Formula & Space group & Case & Functional & Remark & Result \\
\hline
Sr2Ca2BiSbO & I4mm & electrons & HSE06 + SOC & - & highest power factor normalised by the relaxation time at room temperature 2.6 ×10¹⁰ W/(m K² s); highest power factor normalised by the relaxation time at 600 K 6.9 ×10¹⁰ W/(m K² s); highest power factor normalised by the relaxation time at 900 K 15 ×10¹⁰ W/(m K² s) \\
Cu2Ga2Te3S & C2 & electrons & HSE06 + SOC & - & peak thermoelectric power factor per relaxation time at room temperature for a thermopower magnitude of 100 μV/K or more 4.9 ×10¹⁰ W/(m K² s); peak thermoelectric power factor per relaxation time at 600 K for a thermopower magnitude of 100 μV/K or more 18 ×10¹⁰ W/(m K² s); peak thermoelectric power factor per relaxation time at 900 K for a thermopower magnitude of 100 μV/K or more 43 ×10¹⁰ W/(m K² s) \\
Ca4MgF10 & I4/m & holes & r²SCAN + SOC & - & highest power factor normalised by the relaxation time at room temperature 27 ×10¹⁰ W/(m K² s); highest power factor normalised by the relaxation time at 600 K 44 ×10¹⁰ W/(m K² s); highest power factor normalised by the relaxation time at 900 K 48 ×10¹⁰ W/(m K² s) \\
Sr3Y2O6 & I4/mmm & holes & r²SCAN + SOC & - & highest power factor normalised by the relaxation time at room temperature 7.1 ×10¹⁰ W/(m K² s); highest power factor normalised by the relaxation time at 600 K 25 ×10¹⁰ W/(m K² s); highest power factor normalised by the relaxation time at 900 K 42 ×10¹⁰ W/(m K² s) \\
Ba2GeTe2Se2 & P21/m & electrons & r²SCAN + SOC & The undoped crystal's own electrons and holes change the coefficient by 10 μV/K or more up to 10¹⁸ per cm³ at 900 K, and the second set's often at heavier doping and lower temperature too. Those values hang on the gap, and on giving electrons and holes the same relaxation time. r2SCAN usually makes a gap too narrow. HSE06 gives these bands a gap of 1.42 eV & highest power factor normalised by the relaxation time at room temperature 8.8 ×10¹⁰ W/(m K² s); highest power factor normalised by the relaxation time at 600 K 17 ×10¹⁰ W/(m K² s); highest power factor normalised by the relaxation time at 900 K 25 ×10¹⁰ W/(m K² s) \\
Bi4Te5Se & C2/m & electrons & HSE06 + SOC & - & highest power factor normalised by the relaxation time at room temperature 4.1 ×10¹⁰ W/(m K² s); highest power factor normalised by the relaxation time at 600 K 15 ×10¹⁰ W/(m K² s); highest power factor normalised by the relaxation time at 900 K 29 ×10¹⁰ W/(m K² s) \\
In7GaP8 & F-43m & holes & HSE06 + SOC & - & peak thermoelectric power factor per relaxation time at room temperature for a thermopower magnitude of 100 μV/K or more 13 ×10¹⁰ W/(m K² s) \\
C6H8AgN3O2 & P21 & holes & HSE06 + SOC & The holes are so heavy that they may hop rather than move in bands, which the calculation assumes & highest power factor normalised by the relaxation time at room temperature 7.4 ×10¹⁰ W/(m K² s); highest power factor normalised by the relaxation time at 600 K 8.3 ×10¹⁰ W/(m K² s); highest power factor normalised by the relaxation time at 900 K 8.0 ×10¹⁰ W/(m K² s) \\